{"compound": "Ti3Al0.75Ga0.25", "space_group": "P63/mmc, No. 194", "system": "disordered solid solution", "method": "r2SCAN", "mean nearest neighbour distances (Ti–Al) [Å]": 2.85, "mean nearest neighbour distances (Ti–Ga) [Å]": 2.84}